{"compound": "Ca2Rh3As2", "space_group": "C2/m", "method": "r2SCAN", "energy above hull [meV/atom]": 102, "cohesive energy [eV/atom]": 4.53, "states at Fermi level [per eV per atom]": 0.59, "unenhanced Sommerfeld coefficient [mJ/(mol K²)]": 9.66, "density [g/cm³]": 6.88}
{"compound": "Y4AlSe3", "space_group": "Cmmm", "method": "r2SCAN+rVV10", "energy above hull [meV/atom]": 40, "cohesive energy [eV/atom]": 5.29, "states at Fermi level [per eV per atom]": 0.37, "unenhanced Sommerfeld coefficient [mJ/(mol K²)]": 6.96, "density [g/cm³]": 5.22}
{"compound": "Zr8C4ON3", "space_group": "R-3m", "method": "r2SCAN", "energy above hull [meV/atom]": 10, "cohesive energy [eV/atom]": 7.46, "states at Fermi level [per eV per atom]": 0.22, "unenhanced Sommerfeld coefficient [mJ/(mol K²)]": 8.5, "density [g/cm³]": 6.89}
{"compound": "Ta2Cu", "space_group": "I4/mmm", "method": "r2SCAN", "energy above hull [meV/atom]": 79, "cohesive energy [eV/atom]": 6.53, "states at Fermi level [per eV per atom]": 0.72, "unenhanced Sommerfeld coefficient [mJ/(mol K²)]": 5.10, "density [g/cm³]": 14.77, "formation energy with spin-orbit coupling [eV/atom]": 0.073}